formula & symmetry & system & theory & result \\
\hline
Ba$_{3}$SrO$_{4}$ & Cmmm & - & r²SCAN & one-dimensional r.m.s. amplitude of vibration of barium atoms at 0 K 0.038 Å; one-dimensional r.m.s. amplitude of vibration of strontium atoms at 0 K 0.043 Å; one-dimensional r.m.s. amplitude of vibration of oxygen atoms at 0 K 0.071 Å \\
CeRhGe & Pnma & - & r²SCAN & number of 5d electrons per cerium atom in filled states 2.3; centre of gravity of the occupied Ce 5d states with respect to the Fermi energy -2.55 eV; number of 4f electrons per cerium atom in filled states 1.1; centre of gravity of the occupied Ce 4f states with respect to the Fermi energy -0.51 eV; number of 4d electrons per rhodium atom in filled states 8.3; centre of gravity of the occupied Rh 4d states with respect to the Fermi energy -2.87 eV \\
Sc$_{3}$Pt$_{12}$Al & P4/mmm & - & r²SCAN & product of resistivity and electron mean free path along the least favourable axis 19.5 ×10⁻¹⁶ Ω m² \\
C$_{8}$H$_{10}$BaN$_{4}$O$_{8}$ & P$\bar{1}$ & - & r2SCAN+rVV10 & number of 5p electrons per barium atom in filled states 6.0; occupied Ba 5p band center relative to the valence band maximum -10.94 eV; number of 2p electrons per carbon atom in filled states 2.2; occupied C 2p band center relative to the valence band maximum -5.99 eV; number of 2p electrons per oxygen atom in filled states 4.8; occupied O 2p band center relative to the valence band maximum -3.73 eV \\
Ba$_{3}$ZnNb$_{2}$O$_{9}$ & P$\bar{3}$m1 & electrons & HSE06 + spin-orbit coupling & thermoelectric power at 300 K and a carrier density of 1e+18 cm⁻³ -508 μV/K; thermoelectric power at 300 K and a carrier density of 1e+19 cm⁻³ -316 μV/K; thermoelectric power at 300 K and a carrier density of 1e+20 cm⁻³ -162 μV/K; thermoelectric power at 300 K and a carrier density of 1e+21 cm⁻³ -102 μV/K \\
AcSb$_{3}$S$_{6}$ & P2$_{1}$/m & - & r2SCAN+rVV10 & NN Sb–S separation 2.45 Å; NN Ac–S separation 3.00 Å \\
Ti$_{3}$PtN & Pm$\bar{3}$m & lattice parameters set to Cr$_{3}$PtN values & PBEsol+DMFT & maximum dynamically screened moment of a d shell in the paramagnetic state 0.113 μB; highest instantaneous on-site magnetic moment of the d electrons 1.562 μB; m*/m$_{band}$ 1.156 \\
Na$_{2}$AlCrO$_{4}$ & P2/m & - & r2SCAN+U & absolute value of the nuclear quadrupole coupling constant of chromium 4.12 MHz; frequency of the uppermost Cr NQR line 2.28 MHz \\